compound, symmetry, theory, remark, result
BaYInO4, Pca21, HSE06 hybrid DFT, -, volume of the conventional unit cell 436.0 Å³; number of formula units Z 4; volume per atom 15.57 Å³
RbCaBiI6, "P312, No. 149", r²SCAN+rVV10, -, unit-cell volume 420.9 Å³; number of formula units Z 1; volume per atom 46.77 Å³
CaLaY3Si3O13, "P63, No. 173", r2SCAN meta-GGA, -, unit cell volume (42 atoms) 526.7 Å³
Y3LuSi4, "Cm, No. 8", DFT (PBEsol), -, volume of the conventional unit cell 330.3 Å³; number of atoms in the cell 16
HfAl2Si, Cmcm, HSE06 hybrid DFT, -, unit cell volume 263.5 Å³; number of formula units Z 4
Al2B2PSb3, P1, PET-MAD-S 1.6 (machine-learned potential), -, volume of the conventional unit cell 170.6 Å³; number of formula units Z 1
Ti4NbMo3N4, "I4mm, No. 107", BEEF-vdW, -, volume of the conventional unit cell 294.2 Å³; number of atoms in the cell 24; volume per atom 12.26 Å³
Tm2PtO2Se2Cl2, "P-3m1, No. 164", vdW-DF-cx, -, cell volume V 180.3 Å³; number of formula units Z 1
Nb2ZnC, "P63/mmc, No. 194", r2SCAN meta-GGA, -, unit cell volume (Z = 2) 116.2 Å³
β-cristobalite-type GeO2, "I-42d, No. 122", PET-OMAD-S (machine-learned potential), -, conventional cell volume (12 atoms) 193.5 Å³
CsSnBr2Cl, "Pmc21, No. 26", r²SCAN+rVV10, -, unit cell volume (Z = 2) 364.8 Å³; volume per atom 36.48 Å³
CH4, "I-43m, No. 217", HSE06+D3, doubtful: two programs disagree under rVV10, conventional cell volume (10 atoms) 93.96 Å³